Computed values

Crystal, Symmetry, Theory, Result
Ba2Bi2O5, P2_1/c, r²SCAN, unit cell volume 339.3 Å³; number of formula units Z 2
La5AuTe4, I4/m, r²SCAN+rVV10, unit cell volume (Z = 2) 660.8 Å³
Mg2SiGeO6, C2/m, rSCAN, unit cell volume 171.6 Å³; number of formula units Z 2; volume per atom 8.580 Å³
Ir4SiGe, P-6m2, PET-OMat-S (machine-learned potential), unit cell volume 86.18 Å³; number of atoms in the cell 6
Ge4S4Se3Te, P3m1, PBE+D3(BJ), unit cell volume 253.8 Å³; number of atoms in the cell 12
ZnIn2SnN4, I-4, PET-MAD-S 1.6+D3(BJ) (machine-learned potential), unit cell volume 230.0 Å³; number of atoms in the cell 16; volume per atom 14.37 Å³
Pt5Au, P-62m, HSE06, unit cell volume (6 atoms) 93.71 Å³; volume per atom 15.62 Å³
SbB3N4, Amm2, MS1, unit cell volume 205.1 Å³; number of atoms in the cell 16; volume per atom 12.82 Å³
La2Rh4NiPtB2, I4/mmm, PET-OMat-S (machine-learned potential), unit cell volume 311.1 Å³; number of formula units Z 2
Cu5Sn, R32, vdW-DF3-opt2, "unit cell volume (hexagonal axes, 18 atoms) 238.8 Å³"
Ga6O, R-3m, PBEsol, "unit cell volume (hexagonal axes, 42 atoms) 857.8 Å³"
ferric oxyhydroxide, R3m, r²SCAN+U, unit cell volume (hexagonal axes) 112.6 Å³; number of formula units Z 3
Ta4Ge, P2_1/m, r²SCAN, unit cell volume (Z = 8) 696.8 Å³
LiAg4F5, I4, r²SCAN+rVV10, unit cell volume 247.6 Å³; number of formula units Z 2
HfVO4, P-4m2, RPBE, unit cell volume 64.91 Å³; number of atoms in the cell 6
CdZnS2, P-4m2, PET-MAD-S 1.6 (machine-learned potential), unit cell volume 89.17 Å³; number of atoms in the cell 4; volume per atom 22.29 Å³